{"compound": "V₂ZrS₅Te", "space_group": "P3m1", "method": "rVV10", "conventional cell volume [Å³]": 188.4, "number of atoms in the cell": 9}
{"compound": "Li3RhAl4", "space_group": "I4/mmm", "method": "DFT-r2SCAN", "conventional cell volume (16 atoms) [Å³]": 224.2, "volume per atom [Å³]": 14.01}
{"compound": "Li4UO2N2", "space_group": "Im-3m", "method": "DFT-HSE06", "conventional cell volume (54 atoms) [Å³]": 632.3}
{"compound": "roquesite (copper indium sulfide)", "method": "DFT-r2SCAN", "conventional cell volume (16 atoms) [Å³]": 339.4}
{"compound": "KCr₃SiO₈", "space_group": "Cm", "method": "DFT-r2SCAN", "conventional cell volume [Å³]": 268.1, "number of atoms in the cell": 26}
{"compound": "Sr2HfTiO6", "space_group": "I4/m", "method": "SevenNet-l3i5 (machine-learned potential)", "conventional cell volume [Å³]": 261.6, "number of formula units Z": 2}
{"compound": "V₆N", "space_group": "P3̄1m", "method": "r2SCAN-L", "conventional cell volume [Å³]": 87.38, "number of atoms in the cell": 7}
{"compound": "YMg₂Rh₂", "space_group": "P4/mbm", "method": "DFT-r2SCAN", "conventional cell volume (10 atoms) [Å³]": 179.5}